First-principles data

When ZnCaBa (space group #129) is calculated with PET-OMat-S (machine-learned potential), the cell volume (Z = 2) is 219.0 Å³.

When AlZnPTe (space group #160) is calculated with DFT-PBEsol, the cell volume (hexagonal axes, 12 atoms) is 285.5 Å³.

We ran DFT (LDA) on rutile VO$_{2}$ and found that its cell volume (Z = 2) is 55.97 Å³ and its volume per atom is 9.329 Å³.

When Pt$_{2}$Mg$_{9}$Ba (space group #141) is calculated with DFT (r2SCAN), the cell volume is 1066 Å³, the number of formula units Z is 4 and the volume per atom is 22.20 Å³.

When SnSi2P3 (space group P1) is calculated with rVV10, the cell volume (Z = 2) is 277.8 Å³.

We ran DFT-PBEsol on Sr2CuGaO3S (space group P4/nmm) and found that its cell volume (Z = 2) is 230.7 Å³.

We ran DFT (r2SCAN) on ZnSrLi$_{2}$F$_{6}$ (space group #146) and found that its cell volume (hexagonal axes, Z = 3) is 339.3 Å³.

We ran PET-OMat-S (machine-learned potential) on InSrP (space group #156) and found that its cell volume is 87.10 Å³, its number of atoms in the cell is 3 and its volume per atom is 29.03 Å³.

We ran DFT (LDA) on YB$_{4}$ (space group #127) and found that its cell volume is 194.2 Å³ and its number of formula units Z is 4.

We ran DFT (r2SCAN) on In$_{2}$Ir (space group #70) and found that its cell volume is 958.4 Å³, its number of formula units Z is 16 and its volume per atom is 19.97 Å³.

When YBeTaO5 (space group C2/c) is calculated with r2SCANh, the cell volume (32 atoms) is 362.6 Å³.

When zincblende CdS (space group #216) is calculated with DFT (LDA), the cell volume is 192.7 Å³ and the number of atoms in the cell is 8.

When ZnPb2SnTe4 (space group P2/m) is calculated with DFT (r2SCAN), the cell volume is 249.6 Å³ and the number of atoms in the cell is 8.

We ran r2SCAN+U on MnMgO$_{3}$ ilmenite and found that its cell volume (hexagonal axes) is 290.1 Å³, its number of atoms in the cell is 30 and its volume per atom is 9.670 Å³.

When ordered HfTa$_{0.5}$Nb$_{0.5}$C$_{2}$ (space group #10) is calculated with DFT (r2SCAN), the cell volume (8 atoms) is 94.15 Å³.

When paraelectric SbSI is calculated with HSE06+D3, the cell volume is 333.4 Å³ and the number of formula units Z is 4.